Computed values

formula	symmetry	theory	spectral reflectance R(λ) at 450 nm [%]	spectral reflectance R(λ) at 550 nm [%]	spectral reflectance R(λ) at 633 nm [%]	spectral reflectance R(λ) at 650 nm [%]
Y3Mg3Rh2Ir	P-62m	DFT (r2SCAN)	54	56	59	60
CaLaRh4	F-43m	DFT (r2SCAN)	51	60	70	70
Hf8CN4	R-3m	DFT (r2SCAN)	50	52	53	53
SrCa3Al8	R3m	DFT (r2SCAN)	62	51	59	60
Ba2MgGa4Al3	P-4m2	DFT (r2SCAN)	59	58	55	54
Sc2MnPd	P4/mmm	DFT (r2SCAN)	34	42	58	59
Ca5Ga5Sn	P-6m2	DFT (r2SCAN)	60	55	58	58
ScMgPt2	Cmmm	DFT (r2SCAN)	49	64	69	70
YCu4Al	Cmmm	DFT (r2SCAN)	40	63	74	76
Rh2IrAl	I4/mmm	DFT (r2SCAN)	60	64	65	65
Ti2Nb2Co	I4/mmm	DFT (r2SCAN)	57	60	65	66
LaIrSn2	Cmcm	DFT (r2SCAN)	39	45	48	47
YIr3Si7	R-3c	DFT (r2SCAN)	48	46	47	48
EuRu2P2	I4/mmm	DFT (r2SCAN)	44	41	44	44
V2Mn	Cmcm	DFT (r2SCAN)	55	57	60	60
CuPt-ordered InGaSb2	R3m	r²SCAN+rVV10	40	40	43	44
Mg3Cu4Ga4	Immm	DFT (r2SCAN)	68	72	75	76
DyHg3	P6_3/mmc	DFT (r2SCAN)	59	64	72	73
La4Ga3	R-3	DFT (r2SCAN)	61	63	60	60
Ti4Ni5Cu	P4/mmm	DFT (r2SCAN)	52	46	44	44
Hf6PtAl2	P-62m	DFT (r2SCAN)	53	50	49	49
VCo5	Cmmm	DFT (r2SCAN)	59	59	61	61
MgIn3Ga	P-1	DFT (r2SCAN)	86	85	85	85
La2Ir2In	C2/c	DFT (r2SCAN)	48	49	51	52
Ir2SnSi2	I4/mmm	DFT (r2SCAN)	45	51	53	53
HgSnSe	P3m1	r²SCAN+rVV10	62	59	55	54
NbMoIr2	P4/mmm	DFT (r2SCAN)	59	58	57	57
Sc4Ga5Al	P4/m	DFT (r2SCAN)	51	53	52	52
Ti3NbNi12	P4/mmm	DFT (r2SCAN)	69	63	68	67
La2IrPd3Ga4	P-4m2	DFT (r2SCAN)	48	58	58	59
Ca3MgZn4	P4/mmm	DFT (r2SCAN)	65	60	66	66
La2CuAuAl6	P4mm	DFT (r2SCAN)	55	57	59	60